Computed values

[DFT-r2SCAN] hexagonal AuCdLa (space group P-62m): unit cell volume = 226.9 Å³, number of atoms in the cell = 9
[rev-vdW-DF2] orthorhombic Mo3S8Ta (space group Imm2): unit cell volume (24 atoms) = 435.3 Å³
[PET-MAD-S 1.6 (machine-learned potential)] monoclinic Ag2O4SiZn (space group Pc): unit cell volume (Z = 2) = 207.7 Å³, volume per atom = 12.98 Å³
[DFT-r2SCAN] triclinic AlPSeTe3 (space group P1): unit cell volume = 194.3 Å³, number of atoms in the cell = 6
[r2SCAN+rVV10] rhombohedral B3Hf8Te6 (space group R-3m): unit cell volume (hexagonal axes, 51 atoms) = 1063 Å³, volume per atom = 20.85 Å³
[SevenNet-0 (machine-learned potential)] trigonal C4Cr2SiTi (space group P3m1) (remark: doubtful: it relaxed to a cell whose proportions differ from the given one's by over 8%): unit cell volume = 86.03 Å³, number of formula units Z = 1
[DFT-PBEsol] hexagonal LiO2Ta (space group P6_3/mmc): unit cell volume (8 atoms) = 75.43 Å³, volume per atom = 9.429 Å³
[DFT-PBE] cubic PbZrO3 (space group Pm-3m): unit cell volume = 73.33 Å³, number of atoms in the cell = 5, volume per atom = 14.67 Å³
[HISS] Al4AsBi3 (space group Pmm2): unit cell volume = 232.4 Å³, number of atoms in the cell = 8, volume per atom = 29.05 Å³
[r2SCAN+rVV10] monoclinic C4H9NO4S (space group Pc): unit cell volume (Z = 2) = 348.5 Å³
[DFT-r2SCAN] orthorhombic Mg2NpO8Pt (space group Cmmm): unit cell volume = 279.1 Å³, number of atoms in the cell = 24
[r2SCANh] Sr2SnSe5 (space group P21212): unit cell volume = 1769 Å³, number of formula units Z = 8
[DFT-PBE] rhombohedral cesium hexafluoroantimonate (CsSbF6) (space group R-3): unit cell volume (hexagonal axes) = 488.6 Å³, number of formula units Z = 3
[DFT-r2SCAN] tetragonal InIr4Y5 (space group P4/mmm): unit cell volume = 212.9 Å³, number of formula units Z = 1
[r2SCAN+D3(BJ)] Ga4Te2SeS (space group Cm): unit cell volume = 426.2 Å³, number of atoms in the cell = 16, volume per atom = 26.64 Å³
[DFT-PBEsol] rhombohedral As2Na4Sr (space group R-3m): unit cell volume (hexagonal axes, 21 atoms) = 528.2 Å³
[DFT-PBEsol] tetragonal ordered Al0.5Ga0.5P0.5As0.5 (space group I-4m2): unit cell volume (16 atoms) = 278.0 Å³
[DFT-r2SCAN] rhombohedral Ag2Zn3 (space group R-3m): unit cell volume (hexagonal axes, Z = 3) = 228.6 Å³
[PET-OMat-S (machine-learned potential)] monoclinic ordered PbS0.25Te0.75 (space group C2/m): unit cell volume = 531.1 Å³, number of atoms in the cell = 16, volume per atom = 33.19 Å³
[HISS] monoclinic Ba2ClN2 (space group C2/c): unit cell volume = 468.6 Å³, number of formula units Z = 4, volume per atom = 23.43 Å³
[DFT-PBEsol] tetragonal AsBaBe2P (space group I4mm): unit cell volume (Z = 2) = 183.2 Å³, volume per atom = 18.32 Å³
[SevenNet-0 (machine-learned potential)] hexagonal Rh3Ta (space group P6_3/mmc): unit cell volume = 119.5 Å³, number of formula units Z = 2
[DFT-PBEsol] rhombohedral Ga2InLuO6 (space group R3): unit cell volume (hexagonal axes) = 333.2 Å³, number of atoms in the cell = 30
[DFT-PBEsol] hexagonal PdSnY (space group P-62m): unit cell volume (Z = 3) = 190.0 Å³, volume per atom = 21.11 Å³